crystal	space group	method	result
ScAg6F12	R-3	r²SCAN	log moment slope with log volume 0.23; hydrostatic bulk modulus 61.4 GPa
CuMnZr2	P4/mmm	r²SCAN	log moment slope with log volume 1.11; hydrostatic bulk modulus 101 GPa
Ta3CrSr4O12	Im-3m	r²SCAN+U	log moment slope with log volume 0.41; hydrostatic bulk modulus 189 GPa
ScVGe	I4/mmm	r²SCAN	log moment slope with log volume 1.41; hydrostatic bulk modulus 95.3 GPa
IrAlFeO6	P-31c	r²SCAN+U	log moment slope with log volume 0.30; hydrostatic bulk modulus 190 GPa
IrRb2Br2Cl4	I4/mmm	r²SCAN+rVV10	log moment slope with log volume 0.08; hydrostatic bulk modulus 20.3 GPa
WVAs4	Cm	r²SCAN	log moment slope with log volume 3.23; hydrostatic bulk modulus 138 GPa
Fe13Co2	C2/m	r²SCAN	log moment slope with log volume 0.53; hydrostatic bulk modulus 183 GPa
VCo5Al4	P4/mmm	r²SCAN	log moment slope with log volume 2.26; hydrostatic bulk modulus 181 GPa
YHfCo4	F-43m	r²SCAN	log moment slope with log volume 1.60; hydrostatic bulk modulus 142 GPa
FeAg2TeO6	P21/c	r²SCAN+U	log moment slope with log volume 0.09
AlGa2Fe5	I4/mmm	r²SCAN	log moment slope with log volume 0.76; hydrostatic bulk modulus 132 GPa
InIrTi2	P4/mmm	r²SCAN	log moment slope with log volume 1.44; hydrostatic bulk modulus 140 GPa
ZnIrCoTi	F-43m	r²SCAN	log moment slope with log volume 3.93; hydrostatic bulk modulus 191 GPa
MnCr2V3	P4/mmm	r²SCAN	log moment slope with log volume 3.56; hydrostatic bulk modulus 116 GPa
NbFeGa	P-62m	r²SCAN	log moment slope with log volume 2.78; hydrostatic bulk modulus 146 GPa
Fe3ZrGe2	P63/mmc	r²SCAN	log moment slope with log volume 1.10; hydrostatic bulk modulus 130 GPa
AuPt9Ni2	P4/mmm	r²SCAN	log moment slope with log volume 0.94; hydrostatic bulk modulus 245 GPa
Ni12Ga3Si	P4/mmm	r²SCAN	log moment slope with log volume 1.20; hydrostatic bulk modulus 211 GPa
Co2FeZr2	Immm	r²SCAN	log moment slope with log volume 1.62; hydrostatic bulk modulus 143 GPa